Computed values

Within r2SCAN meta-GGA, ScVCo2Sb2 [No. 31] is found to have a volume of the conventional unit cell (12 atoms) of 205.2 Å³.

δ-NbNi3 was studied in DFT (PBEsol), where its volume of the conventional unit cell equals 95.02 Å³ and its number of atoms in the cell equals 8.

Ir4CuAuZn6 [P2/m] was studied in r2SCAN meta-GGA, where its volume of the conventional unit cell equals 163.9 Å³, its number of atoms in the cell equals 12 and its volume per atom equals 13.66 Å³.

Within MACE-MPA-0 (machine-learned potential), cubic aluminium phosphide is found to have a volume of the conventional unit cell (Z = 4) of 165.4 Å³ and a volume per atom of 20.68 Å³.

stangersite (SnGeS3) was studied in DFT (PBE), where its volume of the conventional unit cell equals 558.0 Å³, its number of formula units Z equals 4 and its volume per atom equals 27.90 Å³.

WMoGe4 [C2/m] was studied in DFT (PBEsol), where its volume of the conventional unit cell (12 atoms) equals 178.5 Å³.

ReBiO4 [Cmcm] was studied in PET-MAD-S 1.6 (machine-learned potential), where its volume of the conventional unit cell equals 317.6 Å³ and its number of formula units Z equals 4.

Within r2SCAN meta-GGA, YCrO4 [I41/amd] is found to have a volume of the conventional unit cell of 316.1 Å³, a number of formula units Z of 4 and a volume per atom of 13.17 Å³.

Within r2SCAN+rVV10, ScIn5O8 [No. 166] is found to have a volume of the conventional unit cell (hexagonal axes) of 574.6 Å³ and a number of atoms in the cell of 42.

silicon [No. 63] was studied in PET-MAD-S 1.6 (machine-learned potential), where its volume of the conventional unit cell (8 atoms) equals 161.7 Å³.

KCuMoS4 [No. 82] was studied in r2SCAN meta-GGA, where its volume of the conventional unit cell equals 349.9 Å³ and its number of atoms in the cell equals 14.

Na7PaS6 [No. 146] was studied in r2SCAN meta-GGA, where its volume of the conventional unit cell (hexagonal axes) equals 1018 Å³ and its number of formula units Z equals 3.

ordered GeS0.5Se0.5 [No. 166] was studied in optB88-vdW, where its volume of the conventional unit cell (hexagonal axes, 12 atoms) equals 261.1 Å³.

Within r2SCAN meta-GGA, ZrVO3(PO4) [No. 12] is found to have a volume of the conventional unit cell of 722.8 Å³ and a number of formula units Z of 4.

Within DFT-LDA, HfNb2Au [No. 123] is found to have a volume of the conventional unit cell of 70.93 Å³ and a number of atoms in the cell of 4.

Zr3SiO8 [No. 215] was studied in DFT (PBEsol), where its volume of the conventional unit cell (Z = 1) equals 125.8 Å³ and its volume per atom equals 10.49 Å³.

W2MnRuP4 [No. 7] was studied in r2SCAN meta-GGA, where its volume of the conventional unit cell (Z = 2) equals 227.7 Å³ and its volume per atom equals 14.23 Å³.

LaAg2Al2 [No. 139] was studied in DFT-LDA, where its volume of the conventional unit cell equals 203.5 Å³ and its number of formula units Z equals 2.

Within DFT (PBEsol), InAl2N3 [No. 164] is found to have a volume of the conventional unit cell of 58.23 Å³ and a number of formula units Z of 1.

Ti2Co2Al [No. 71] was studied in r2SCAN meta-GGA, where its volume of the conventional unit cell (Z = 2) equals 136.0 Å³.

Within DFT (PBEsol), KPdS6I [No. 149] is found to have a volume of the conventional unit cell of 239.9 Å³, a number of formula units Z of 1 and a volume per atom of 26.65 Å³.

PrPd2As2 [No. 139] was studied in r2SCAN meta-GGA, where its volume of the conventional unit cell equals 192.7 Å³ and its number of atoms in the cell equals 10.

Within r2SCAN meta-GGA, SrEuAg2Cu2Ge4 [No. 21] is found to have a volume of the conventional unit cell of 392.7 Å³ and a number of formula units Z of 2.

Within DFT (PBEsol), TiNbGe4 [No. 22] is found to have a volume of the conventional unit cell of 376.3 Å³ and a number of formula units Z of 4.

Within DFT (PBE), NaSmP2S6 [No. 14] is found to have a volume of the conventional unit cell of 918.0 Å³, a number of formula units Z of 4 and a volume per atom of 22.95 Å³.

BaAuBi [P-6m2] was studied in r2SCAN+rVV10, where its volume of the conventional unit cell (Z = 1) equals 97.71 Å³.

Within MS2, HfRu2Sb [P4/mmm] is found to have a volume of the conventional unit cell of 65.20 Å³, a number of atoms in the cell of 4 and a volume per atom of 16.30 Å³.

CuIn3Se5 [No. 1] was studied in r2SCAN+rVV10, where its volume of the conventional unit cell equals 240.0 Å³ and its number of atoms in the cell equals 9.

In2WO4 [No. 5] was studied in r2SCAN+rVV10, where its volume of the conventional unit cell equals 522.2 Å³ and its number of atoms in the cell equals 28.

Within DFT (PBEsol), CaHf2S4 [No. 10] is found to have a volume of the conventional unit cell (Z = 1) of 145.2 Å³.

Within PBE+D3(BJ), WMoS2Se2 [No. 156] is found to have a volume of the conventional unit cell of 222.3 Å³, a number of formula units Z of 2 and a volume per atom of 18.53 Å³.

RuPdAs [F-43m] was studied in PET-OMat-S (machine-learned potential), where its volume of the conventional unit cell (12 atoms) equals 194.0 Å³.